Calculated properties

Formula, Symmetry, Case, Theory, Result, experiment
FePd10Al, P3m1, -, DFT (r2SCAN), density 10.86 g/cm³; energy above competing phases 39 meV/atom; cohesive energy 4.36 eV/atom; states at Fermi level 0.92 per eV per atom, -
orthorhombic Li2AgO2, Immm, -, DFT (r2SCAN), density 4.62 g/cm³; energy above competing phases 56 meV/atom; cohesive energy 3.63 eV/atom, -
tetragonal Mn2Fe2NiIr3, P4mm, -, DFT (r2SCAN), density 13.36 g/cm³; energy above competing phases 66 meV/atom; cohesive energy 5.48 eV/atom; states at Fermi level 0.36 per eV per atom, -
hexagonal Ta10Ir3Si3N2, P-62m, -, DFT (r2SCAN), density 15.56 g/cm³; energy above competing phases 118 meV/atom; cohesive energy 7.64 eV/atom; states at Fermi level 0.45 per eV per atom, -
orthorhombic Y3C5, Cmmm, -, DFT (r2SCAN), density 5.02 g/cm³; cohesive energy 6.44 eV/atom; states at Fermi level 0.341 per eV per atom, -
hexagonal LaPdSb, P63mc, -, DFT (r2SCAN), density 7.96 g/cm³; energy above competing phases -104 meV/atom; cohesive energy 4.79 eV/atom; states at Fermi level 0.137 per eV per atom, -
tetragonal YFe2Co2, I4/mmm, -, DFT-PBE, density 7.00 g/cm³; energy above competing phases 46 meV/atom; cohesive energy 4.89 eV/atom; states at Fermi level 0.70 per eV per atom, -
triclinic PbZr5Te3Se, P1, no spin, DFT (r2SCAN), density 7.84 g/cm³; cohesive energy 4.94 eV/atom; states at Fermi level 0.817 per eV per atom, -
LaPtCu, Pnma, -, DFT (r2SCAN), density 10.62 g/cm³; energy above competing phases 47 meV/atom; cohesive energy 5.30 eV/atom; states at Fermi level 0.57 per eV per atom, -
orthorhombic TiV2B, Cmcm, -, DFT-PBE, density 5.50 g/cm³; energy above competing phases 77 meV/atom; cohesive energy 5.96 eV/atom; states at Fermi level 1.15 per eV per atom, -
Na3As-type Li3P, -, +1% biaxial strain in the (11-20) plane, DFT-PBEsol, density 1.477 g/cm³; strain normal to the (11-20) plane -0.261 %, "unstrained Li3P (Na3As type, P63/mmc): density 1.43 g/cm³ (298 K)"
CsAgBr3, Pm-3m, -, DFT (r2SCAN), density 5.02 g/cm³; cohesive energy 2.61 eV/atom; states at Fermi level 0.28 per eV per atom, -
NaOH·3H2O, Cm, -, r²SCAN+rVV10, density 1.75 g/cm³; energy above competing phases 23 meV/atom; cohesive energy 3.58 eV/atom, -
tetragonal ScNbCo4Be2, P4/mmm, -, DFT (r2SCAN), density 6.87 g/cm³; cohesive energy 4.76 eV/atom; states at Fermi level 0.32 per eV per atom, -
trigonal Ba2SnI6, P31m, -, r²SCAN+rVV10, density 5.42 g/cm³; cohesive energy 3.40 eV/atom, -
NaTl2BiF6, Fm-3m, -, r²SCAN+rVV10, density 7.16 g/cm³; energy above competing phases 49 meV/atom; cohesive energy 3.75 eV/atom, -
fluorite-type LaH2, Fm-3m, -0.5% biaxial strain in the (001) plane, DFT-PBEsol, density 5.367 g/cm³; mean distance to the nearest neighbour 2.419 Å; shortest distance from H to its first shell of neighbours 2.419 Å; longest distance from H to its first shell of neighbours 2.419 Å; strain normal to the (001) plane 0.575 %, "unstrained LaH2 (Fm-3m): density 5120 kg/m³, or 5.12 g/cm³"
orthorhombic LaZn, Cmcm, -, DFT (r2SCAN), density 6.30 g/cm³; energy above competing phases 41 meV/atom; cohesive energy 2.99 eV/atom; states at Fermi level 0.93 per eV per atom, -
hexagonal Ba2FeWO6, P-6m2, -, r²SCAN+U, density 7.27 g/cm³; energy above competing phases 146 meV/atom, -
Li3Lu2As3, R-3m, -, r²SCAN+rVV10, density 6.84 g/cm³; energy above competing phases 8 meV/atom; cohesive energy 4.16 eV/atom; states at Fermi level 0.02 per eV per atom, -
cubic YScAl4, F-43m, -, DFT-PBEsol, density 3.55 g/cm³; states at Fermi level 0.65 per eV per atom, -
Ca2CoFeO6, P21/c, -, DFT-PBE, density 4.63 g/cm³; cohesive energy 5.11 eV/atom; states at Fermi level 0.70 per eV per atom, -
tetragonal NbOCl3, P42nm, -, r²SCAN+D4, density 3.04 g/cm³; energy above competing phases -21 meV/atom, NbOCl3 (P42/mnm): density 3.05 g/cm³
orthorhombic BeHF3, Pnma, -, DFT-PBE, density 2.31 g/cm³; energy above competing phases 53 meV/atom; cohesive energy 4.41 eV/atom, -